First-principles data

formula, symmetry, method, result
UAg2CaS4, Cm, r2SCAN shifted to the HSE06 gap, long-wavelength index of refraction 2.65; high-frequency relative permittivity 7.02; index of refraction at 589 nm 2.73; birefringence in the long-wavelength limit 0.132; birefringence at 589 nm 0.371; direct absorption onset at α = 1 μm⁻¹ 1.68 eV
Al3Na4Ge3O12Cl, P-43n, r2SCAN shifted to the HSE06 gap, long-wavelength index of refraction 1.52; high-frequency relative permittivity 2.30; index of refraction at 589 nm 1.53; Abbe number 56; direct absorption onset at α = 1 μm⁻¹ 6.32 eV; theoretical offset of the absorption onset above the band gap 0.32 eV
TaAgS3, Pnma, r2SCAN shifted to the HSE06 gap, long-wavelength index of refraction 2.92; high-frequency relative permittivity 8.54; index of refraction at 589 nm 3.03; birefringence in the long-wavelength limit 0.484; birefringence at 589 nm 0.391; direct absorption onset at α = 1 μm⁻¹ 1.37 eV
RuMnLaSrO6, Pc, r2SCAN+U shifted to the HSE06 gap, long-wavelength index of refraction 2.92; high-frequency relative permittivity 8.50; index of refraction at 589 nm 1.94; birefringence in the long-wavelength limit 0.067; birefringence at 589 nm 0.112; direct absorption onset at α = 1 μm⁻¹ 1.00 eV
C12H12N4S2, P21/c, r2SCAN+rVV10 shifted to the HSE06 gap, long-wavelength index of refraction 1.84; high-frequency relative permittivity 3.37; index of refraction at 589 nm 1.89; birefringence in the long-wavelength limit 0.403; birefringence at 589 nm 0.451; Abbe number 21
Cs2SbF8, C2/m, r2SCAN shifted to the HSE06 gap, long-wavelength index of refraction 1.40; high-frequency relative permittivity 1.95; index of refraction at 589 nm 1.41; birefringence in the long-wavelength limit 0.111; birefringence at 589 nm 0.131; Abbe number 43
Aurivillius-phase Ti4Bi4SrO15, Cmc21, r2SCAN shifted to the HSE06 gap, long-wavelength index of refraction 2.33; high-frequency relative permittivity 5.42; index of refraction at 589 nm 2.41; birefringence in the long-wavelength limit 0.056; birefringence at 589 nm 0.067; Abbe number 23
LiTl2AgS4, I-4, r2SCAN+rVV10 shifted to the HSE06 gap, long-wavelength index of refraction 2.70; high-frequency relative permittivity 7.28; index of refraction at 589 nm 2.98; birefringence in the long-wavelength limit 0.028; birefringence at 589 nm 0.035; direct absorption onset at α = 1 μm⁻¹ 1.30 eV